Calculations on RuCu₂ (Fm3̄m) with LAK (remark: another spin order may be lower) yield a total spin moment of 2.04 μB/formula unit.
With r²SCAN, we obtain for Na₂Zr₂O₅ (C2/c) a total spin moment of 0.00 μB per formula unit.
Calculations on KSrMn2O5 (Pmc21) with r²SCAN yield a magnetic moment of 1.00 μB per formula unit.
With r²SCAN, we obtain for Y₅Al₃ (P6₃/mcm) a total magnetic moment per formula unit of 1.03 μB.
Calculations on Cr₇Ge (I4/mmm) with PBEsol (remark: doubtful) yield a magnetic moment of 1.54 μB/formula unit.
Calculations on ScPd2Sb (Fm-3m) with r²SCAN yield a magnetic moment per formula unit of 0.00 μB.
With r²SCAN, we obtain for V₆GaSb (Amm2) a total spin moment of 0.95 μB/formula unit.
With r²SCAN+rVV10, we obtain for Na₁₅Sn₄ReO₁₈F₂ (P1̄) a net moment of 0.00 μB/formula unit.
Calculations on monoclinic Na₃VF₆ with PBE yield a net magnetic moment of 2.0 μB/formula unit.
With r²SCAN+rVV10, we obtain for ZrOsSe (F-43m) a net moment of 0.00 μB/formula unit.
With r²SCAN, we obtain for Ir₂CoSi (Cmcm) a total magnetic moment of 2.3 μB/formula unit.
With r²SCAN+D4, we obtain for NbBr₂Cl₂ (Immm) a net moment of 0.00 μB/formula unit.
Calculations on Zr₃Cu₄Zn (Im3̄m) with r²SCAN (remark: the magnetic order is undecided) yield a net moment of 0.51 μB/formula unit.
With r²SCAN, we obtain for Si₇C₆ (P222₁) a total spin moment of 0.00 μB per formula unit.
With r²SCAN, we obtain for MnAuSb (I4̄m2) a net magnetic moment of 0.00 μB/formula unit.
With HSE06, we obtain for LiBS₂ (I4̄2d) a total magnetic moment of 0.00 μB/formula unit.
Calculations on Zr2VGa3 (R-3m) with HSE06 (remark: another spin order may be lower) yield a net magnetic moment of 1.72 μB/formula unit.
Calculations on LiAg₇Al₈O₁₆ (P1) with r²SCANh yield a net moment per formula unit of 0.00 μB.
Calculations on triclinic CuWO₄ with BLYP (remark: in its own antiferromagnetic order) yield a magnetic moment per formula unit of 0.00 μB.
Calculations on HfCl (R3̄m) with r²SCAN yield a total magnetic moment per formula unit of 0.00 μB.
With r²SCAN, we obtain for Ba₅Al₅Pb (P6̄m2) a total spin moment per formula unit of 0.00 μB.
With r²SCAN, we obtain for Sm₂C₂Te (C2/c) (remark: 4f moments left out) a total spin moment per formula unit of 0.00 μB.
With PBE, we obtain for CoRhAl₂ (P4/mmm) a total spin moment per formula unit of 0.27 μB.
Calculations on MgHgZn₂S₄ (I4̄2m) with r²SCAN yield a net magnetic moment of 0.00 μB per formula unit.